Calculated properties

1. Ag4CaBaS4 in No. 12: GGA-PBEsol (remark: doubtful) ⟨ε∞⟩ 8.086, polarization-averaged long-wavelength refractive index 2.844
2. AcNbO4 in Cc: HSE06 hybrid DFT volume per atom 14.2 A^3/atom
3. Zn4Pt3RhSr2 in No. 115: r2SCAN meta-GGA absorption cross section per unit volume of a small sphere in water from 400 to 700 nm 19 μm²/μm³, absorption cross section per unit volume of a small sphere in water from 700 to 1350 nm 5.0 μm²/μm³
4. Pd2BiSb in Pbcm: HSE06 hybrid DFT calculated band-gap energy 0.00 eV
5. ScZnAg2F7 in No. 44, hole-type charge carriers: r2SCAN + spin-orbit coupling (remark: The holes are so heavy that they may hop rather than move in bands, which the calculation assumes) maximum power factor per unit relaxation time (PF/τ) at 300 K 4.2 ×10¹⁰ W/(m K² s), maximum power factor per unit relaxation time (PF/τ) at 600 K 3.1 ×10¹⁰ W/(m K² s), maximum power factor per unit relaxation time (PF/τ) at 900 K 2.4 ×10¹⁰ W/(m K² s)
6. AuSe2 in No. 194: r2SCAN meta-GGA ρ_calc 8.026 g/cm³, nearest-neighbor distance averaged over all atoms 2.488 angstrom, a-axis length 4.095 angstrom, cell parameter along the c axis 10.11 angstrom, average of the 6 shortest interatomic distances from the Au site 2.718 angstrom
7. ordered Ga0.2In0.8As in No. 8: PET-MAD-S 1.6 (machine-learned potential) lowest zone-centre optic mode frequency (negative when imaginary) 51.05 cm^-1
8. Ni5Pt2Si3 in Cmc21: r2SCAN meta-GGA average net Bader charge per Ni atom -0.18 e, average net Bader charge per Pt atom -0.76 e, average net Bader charge per Si atom 0.82 e
9. ordered SrGa1.5Al0.5 in No. 69: r2SCAN meta-GGA Ga 4s PDOS per atom integrated over occupied states 1.1, occupied Ga 4s band centre relative to EF -6.45 eV, Ga 4p PDOS per atom integrated over occupied states 2.6, occupied Ga 4p band centre relative to EF -2.01 eV, Al 3p PDOS per atom integrated over occupied states 2.5, occupied Al 3p band centre relative to EF -2.04 eV
10. Ni2Sc2O5 in Pbam: r2SCAN+U (remark: the magnetic order is undecided) net magnetization 0.22 μB per atom
11. Ag2HgSiSe2S2 in C2: r2SCAN meta-GGA largest electro-optic tensor element rij 16.4 pm/V, maximum n³r 351 pm/V, largest n³r divided by the dielectric constant along the field 24.7 pm/V
12. crystalline CdMo on amorphous Al2O3: r2SCAN with HSE06 band edges (remark: a learned potential made the glass; doubtful) ΦBp 4.563 eV